Computed values

Compound & Symmetry & Method & Remark & Formation energy [eV/atom] \\
\hline
Pt₃SeS₅ & R3 & SCAN+rVV10 & - & -0.57 \\
Hg₄Zn₂S₃Te₃ & P3m1 & AM05 & doubtful: it includes the strain energy of another functional's geometry & -0.23 \\
Zr₂Ag₂Al & Cmmm & r2SCAN meta-GGA & - & -0.18 \\
SrHfSe3 & Amm2 & HSE06 hybrid DFT & - & -1.63 \\
BaLaNiPd & Pmmn & r²SCAN+rVV10 & - & -0.37 \\
CoRh₂Ni & I4̄m2 & DFT (PBEsol) & - & 0.06 \\
Ti₃CrC₄ & R3̄m & SCAN+rVV10 & doubtful: it includes the strain energy of another functional's geometry & -0.73 \\
Ca2Ni2Ge2N & C2/m & r2SCAN meta-GGA & - & -0.61 \\
Na₂SrSnI₆ & R3 & HSE06 hybrid DFT & doubtful: it includes the strain energy of another functional's geometry & -1.35 \\
Cd₁₂Ge₁₇B₈O₅₈ & P4̄ & r2SCAN meta-GGA & - & -1.87 \\
Ti₂Ge & I4/mcm & rev-vdW-DF2 & - & -0.53 \\
Ta₂₆C₂₇ & Fm3̄m & r2SCAN meta-GGA & - & -0.64 \\